compound; space group; case; functional; remark; result
La8AsTe4S3; R-3m, No. 166; -; r²SCAN+rVV10; -; calculated band gap 0.00 eV
AcBr3(10-10)/rhombohedral Al2O3(0001); -; -; r²SCAN+rVV10; -; "W_sep 0.394 J m-2; closest atomic contact across the interface 2.49 Å; interface dipole potential -0.774 eV"
CaMgMo2O8; I-4m2; -; DFT-HSE06; -; "calculated E_g^dir 5.23 eV; calculated SOC-corrected band gap 5.21 eV"
RuAgF6; F-43m, No. 216; -; DFT-r2SCAN; -; "V_zz(F) 12.3 ×10²¹ V/m²; fluorine electric field gradient (EFG) asymmetry parameter 0.36"
Y2O2(SO4); C2/c; -; DFT-r2SCAN; -; "E_ST (hole) 0.82 eV; self-trapped hole level depth 2.24 eV"
hexagonal NiSrO3; -; hole carriers; r²SCAN+U + SOC; -; "thermoelectric power at 300 K and a carrier density of 1e+18 cm⁻³ 577 uV/K; thermoelectric power at 300 K and a carrier density of 1e+19 cm⁻³ 380 uV/K; thermoelectric power at 300 K and a carrier density of 1e+20 cm⁻³ 191 uV/K; thermoelectric power at 300 K and a carrier density of 1e+21 cm⁻³ 50 uV/K"
CoEr2BaO5; Immm, No. 71; -; r²SCAN+U; -; bulk elastic modulus 149 GPa
Ti3HfSi2C6; P3m1, No. 156; (0001) biaxial strain, ε = -0.75%; DFT-HSE06; -; calculated lowest direct bandgap 1.436 eV
ZnSr2O3; Immm, No. 71; v_Zn (q = 0), 30-atom simulation cell; GW (G0W0@HSE06); doubtful; "calculated width of the largest electronic gap close to E_F 1.923 eV; calculated occupied-unoccupied gap 1.923 eV"
Rh2BaSb; R-3m, No. 166; -; r²SCAN+rVV10; -; "shear elastic modulus 28.0 GPa; tensile modulus 74.4 GPa; lateral contraction ratio ν 0.33; D_calc 7.95 g/cc; bulk modulus B 68.9 GPa; universal anisotropy 2.2"
Fm-3m CaF2(111) on Pnma BaCu2S2(101); -; -; r²SCAN+rVV10 with HSE06 band edges; -; "valence band offset (CaF2 relative to BaCu2S2) -5.48 eV; conduction band offset (CaF2 relative to BaCu2S2) 1.98 eV"
AuPd3Y2Si4; P-4m2, No. 115; -; DFT-r2SCAN; -; "spectral width of the indefinite-permittivity range 0.00 eV; mean interband ε″ (800–2500 nm) 25"